DFT results

[r²SCAN] trigonal ordered Ta0.25Nb0.75V2 in P3m1: rigidity modulus = 46.3 GPa, elastic modulus (E) = 129 GPa, lateral contraction ratio ν = 0.39, crystallographic density Dx = 7.98 g cm⁻³, bulk modulus −V(∂P/∂V) = 200 GPa, AU = 0.07
[r²SCAN] rhombohedral Zr4O in R-3: rigidity modulus = 60 GPa, elastic modulus (E) = 157 GPa
[r²SCAN] hexagonal Pt3TeO8 in P63mc: rigidity modulus = 29.8 GPa, elastic modulus (E) = 80.2 GPa, lateral contraction ratio ν = 0.35, crystallographic density Dx = 9.12 g cm⁻³, bulk modulus −V(∂P/∂V) = 52.2 GPa, AU = 2.7
[r²SCAN] tetragonal Ni9GaAl2 in P4/mmm: rigidity modulus = 98.1 GPa, elastic modulus (E) = 253 GPa, lateral contraction ratio ν = 0.29, crystallographic density Dx = 8.20 g cm⁻³, bulk modulus −V(∂P/∂V) = 203 GPa, AU = 1.3
[r²SCAN] Sc6GaSn2 in P-62m: rigidity modulus = 45.5 GPa, elastic modulus (E) = 113 GPa, lateral contraction ratio ν = 0.24, crystallographic density Dx = 4.62 g cm⁻³, bulk modulus −V(∂P/∂V) = 73.0 GPa, AU = 0.26
[r2SCAN+rVV10] monoclinic Na4Sn2Bi5 in P2/m: rigidity modulus = 8 GPa, elastic modulus (E) = 22 GPa
[r²SCAN] tetragonal ScNi2P2 in I4/mmm: rigidity modulus = 83.6 GPa, elastic modulus (E) = 216 GPa, lateral contraction ratio ν = 0.29, crystallographic density Dx = 5.77 g cm⁻³, bulk modulus −V(∂P/∂V) = 169 GPa, AU = 0.34
[r²SCAN] tetragonal Ba4Bi3O10 in I4/mmm: rigidity modulus = 55.1 GPa, elastic modulus (E) = 141 GPa, lateral contraction ratio ν = 0.28, crystallographic density Dx = 7.51 g cm⁻³, bulk modulus −V(∂P/∂V) = 109 GPa, AU = 0.22
[r²SCAN] monoclinic PtAsP in P21/c: rigidity modulus = 98.2 GPa, elastic modulus (E) = 245 GPa, lateral contraction ratio ν = 0.25, crystallographic density Dx = 9.61 g cm⁻³, bulk modulus −V(∂P/∂V) = 162 GPa, AU = 0.65
[r²SCAN] SrY2Zn6 in P6/mmm: rigidity modulus = 25.3 GPa, elastic modulus (E) = 66.5 GPa, lateral contraction ratio ν = 0.31, crystallographic density Dx = 5.72 g cm⁻³, bulk modulus −V(∂P/∂V) = 55.5 GPa, AU = 0.69
[r²SCAN] monoclinic SrFeF5 in C2/c: rigidity modulus = 25 GPa, elastic modulus (E) = 68 GPa
[r²SCAN] rock-salt CaS in Fm-3m: rigidity modulus = 43.3 GPa, elastic modulus (E) = 105 GPa, lateral contraction ratio ν = 0.21, crystallographic density Dx = 2.59 g cm⁻³, bulk modulus −V(∂P/∂V) = 61.5 GPa, AU = 0.24 [experiment: density 2.58 g/cm³ (oldhamite, specific gravity), bulk modulus 64 GPa]